Calculated properties

* Cs2NaTiCl6 (Fm-3m): PET-OMat-S (machine-learned potential) unit cell volume 1177 Å³, number of atoms in the cell 40
* Hf4Bi7Sb (I-42m): r2SCAN+SOC unit cell volume (24 atoms) 638.8 Å³